Al₀.₂₅Hf₀.₁₂₅O₀.₆₂₅ glass was studied in r²SCAN+rVV10 (remark: a learned potential made the glass; this method failed its lab check; its conductivities tend to be low), where its AF thermal conductivity at 100 K equals 0.392 W m⁻¹ K⁻¹, its AF thermal conductivity at 150 K equals 0.602 W m⁻¹ K⁻¹, its AF thermal conductivity at 200 K equals 0.771 W m⁻¹ K⁻¹, its AF thermal conductivity at 250 K equals 0.900 W m⁻¹ K⁻¹, its AF thermal conductivity at 400 K equals 1.12 W m⁻¹ K⁻¹ and its AF thermal conductivity at 500 K equals 1.19 W m⁻¹ K⁻¹.